Compound & Space group & Theory & Result \\
\hline
elpasolite NaK$_{2}$AlF$_{6}$ & - & HSE06 & unit cell volume (Z = 4) 544.9 Å³; volume per atom 13.62 Å³ \\
WPtAl2 & P4/mmm & r2SCAN & cell volume V (Z = 1) 58.24 Å³ \\
Sn2ZrPbO6 & P4mm & HSE06 & unit cell volume 140.5 Å³; number of formula units Z 1 \\
cubic SrCuO$_{3}$ & - & r2SCAN & unit cell volume (5 atoms) 56.25 Å³; volume per atom 11.25 Å³ \\
K2CO3 & P-62m & r2SCAN & conventional cell volume (Z = 3) 309.4 Å³ \\
KCu2VO4 & I-42m & r2SCAN+rVV10 & cell volume 198.3 Å³; number of atoms in the cell 16; volume per atom 12.39 Å³ \\
clinopyroxene MgGeO$_{3}$ & C2/c & PBEsol & unit cell volume 438.0 Å³; number of atoms in the cell 40; volume per atom 10.95 Å³ \\
Co$_{3}$Ge$_{2}$Se$_{2}$ & R$\bar{3}$m & MACE-MPA-0 (machine-learned potential) & conventional cell volume (hexagonal axes) 316.0 Å³; number of formula units Z 3; volume per atom 15.05 Å³ \\
LuInS3 & Cmc21 & r2SCAN+D3(BJ) & unit-cell volume 496.2 Å³; number of formula units Z 4 \\
HfRuPdSi$_{2}$ & I$\bar{4}$m2 & PET-OMAD-S (machine-learned potential) & unit-cell volume (10 atoms) 151.2 Å³; volume per atom 15.12 Å³ \\
Ca$_{2}$ZrSi$_{4}$O$_{12}$ & P2$_{1}$/m & r2SCAN & unit-cell volume 511.5 Å³; number of formula units Z 2 \\
P$_{2}$O$_{5}$ & C2/c & r2SCAN & unit cell volume (28 atoms) 287.7 Å³ \\